When La3Th5P8 (C2/m) is calculated with r2SCAN meta-GGA, the E_f is -1.79 eV/atom. We ran DFT (PBEsol) on L12-ordered Fe3Pt and found that its E_f is -0.01 eV/atom.